Computed values

crystal & symmetry & functional & result \\
\hline
InGeTe$_2$ & R$\bar{3}$m & GGA-PBEsol & volume of the unit cell (hexagonal axes) 327.7 Å³; number of atoms in the cell 12 \\
AlSI & P2/c & r²SCAN & volume of the unit cell (Z = 4) 430.9 Å³ \\
W$_3$SiGe$_5$ & C2 & r²SCAN & volume of the unit cell (Z = 2) 266.1 Å³; volume per atom 14.79 Å³ \\
CdZn$_2$S$_2$Se & C222 & HSE & volume of the unit cell 244.9 Å³; number of formula units Z 2; volume per atom 20.41 Å³ \\